Calculated properties

According to r²SCAN, tetragonal Be4Na4AsP3 [I4mm] has a unit cell volume of 386.2 Å³ and a number of atoms in the cell of 24.